Simulation summary

Zn3BeSeTeS2 (space group Pmm2) / PET-OMat-S (machine-learned potential) / cell volume (Z = 1) 172.3 Å³
Rb2CeNd2Se6 (rubidium cerium neodymium selenide) (space group C2/m) / r2SCAN+rVV10 / cell volume 757.9 Å³ / number of formula units Z 2 / volume per atom 34.45 Å³
CuSbOSe (space group R3m) / WC / cell volume V (hexagonal axes, 12 atoms) 224.6 Å³
Cu2In3TlCl4Br4 (space group Amm2) / PBEsol / conventional cell volume (28 atoms) 699.8 Å³
V2O5 (space group P-3m1) / r2SCAN / unit-cell volume (7 atoms) 134.3 Å³ / volume per atom 19.19 Å³
Li2TlGaTe4 (lithium thallium gallium telluride) (space group I-4) / PET-OMAD-S+D3(BJ) (machine-learned potential) / unit cell volume 474.5 Å³ / number of atoms in the cell 16
ZnBe3Te4 (zinc beryllium telluride) (space group Cm) / r2SCAN / unit cell volume 385.0 Å³ / number of formula units Z 2
Rh4FeSc2SiB2 (space group P4/mbm) / r2SCAN / volume of the conventional unit cell 246.6 Å³ / number of atoms in the cell 20
rutile-type osmium(IV) oxide / PET-OMAD-S (machine-learned potential) / volume of the conventional unit cell 63.08 Å³ / number of formula units Z 2
WTaCSi (space group C2/m) / MACE-MPA-0 (machine-learned potential) / unit cell volume (Z = 4) 207.0 Å³
intermetallic Co2Pt3 (space group C2/m) / MACE-MPA-0 (machine-learned potential) / cell volume V (10 atoms) 140.4 Å³
CdSTe4 (space group Pmn21) / SevenNet-0 (machine-learned potential) (remark: doubtful: it relaxed to a cell whose proportions differ from the given one's by over 8%) / volume of the unit cell 408.2 Å³ / number of atoms in the cell 12
scheelite-type SrMoO4 (space group I41/a) / PBEsol / unit cell volume 344.5 Å³ / number of atoms in the cell 24 / volume per atom 14.36 Å³
Zr2Bi2P (zirconium bismuth phosphide) (space group P-3m1) / PBE / unit cell volume (5 atoms) 131.1 Å³
Na6LaSb3 (sodium lanthanum antimonide) (space group R-3m) / r2SCAN / unit cell volume (hexagonal axes, 30 atoms) 816.6 Å³
Al3P2As (space group Immm) / PBEsol / volume of the conventional unit cell 199.9 Å³ / number of atoms in the cell 12